Simulation summary

formula  space group  case  method  result
RbH2PO3  P21/c, #14  -  r²SCAN  convex hull distance ΔE_hull 4 meV per atom; E_coh 4.22 eV atom⁻¹; density ρ 2.75 g/cc
Pd4Te3Se2  C2/m  -  r²SCAN  mean Pd Bader volume 18.1 Å3; mean Te Bader volume 26.1 Å3; mean Se Bader volume 21.7 Å3
W0.625Cr0.375Te2  P63/mmc  random alloy  r2SCAN+rVV10  mean abs. μ_spin in W spheres 0.06 μ_B; mean abs. μ_spin in Cr spheres 2.62 μ_B
MgCo6AsP3  P-6m2, #187  -  r²SCAN  elastic shear modulus 91.2 GPa; elastic modulus (E) 237 GPa; Poisson's ratio σ 0.30; density ρ 7.10 g/cc; bulk modulus 196 GPa; universal elastic anisotropy index 0.12
TaNb2Si2  P4/mbm, #127  -  r2SCAN+D3(BJ)-ATM  enthalpy of formation -0.72 eV atom⁻¹
UPdGe  Pnma  -  r²SCAN  enthalpy of formation -0.66 eV atom⁻¹
(0 0 1) Sr3SbP surface  Pnma, #62  terminated by 2 Sr over Sr, from the bulk band edges  HSE06  surface ionization potential 3.26 eV
Ca4Ti4GeSi3O20  P1, #1  -  r²SCAN  convex hull distance ΔE_hull 1 meV per atom; E_coh 6.39 eV atom⁻¹; density ρ 3.69 g/cc
TaNb2VC4  P3m1, #156  -  r²SCAN  mean atomic volume 12.3 Å3/atom
SrCa2Br6  C2/m, #12  -  r2SCAN+rVV10  effective electron mass in the b direction 0.64 m_0; effective electron mass at 16° to the ab-plane normal 0.81 m_0; conduction-band effective mass at 16° from the a axis 1.1 m_0
Cr2Ir  Fd-3m, #227  +1% (001) biaxial strain  PBEsol  electronic DOS in a window of about ±0.2 eV centered on the Fermi energy 0.777 states/eV per atom; strain energy per atom 3.785 meV per atom; half-trace of the in-plane stress tensor (compression negative) 4.927 GPa
cubic BaZrO3  -  applied [110]–[001] shear of +4.5%  r2SCAN+D3(BJ)-ATM  strain energy per atom 8.577 meV per atom; shearing stress 4.134 GPa
MgCo3Zn2  P4/mmm  -  r²SCAN  mean atomic volume 13.3 Å3/atom
MnAl4  Cm, #8  -  r²SCAN  C11 211 GPa; C12 52.4 GPa; C13 29.7 GPa; C22 180 GPa; C23 36.0 GPa; C33 207 GPa
(0 0 1) HfNi2Pt surface  P4/mmm, #123  terminated by 2 Ni over HfPt  r²SCAN  work function 4.42 eV
Mg2O  R-3m, #166  -  r²SCAN  density ρ 2.68 g/cc; energy relative to competing phases 177 meV per atom; E_coh 3.89 eV atom⁻¹; DOS at EF 0.16 per eV per atom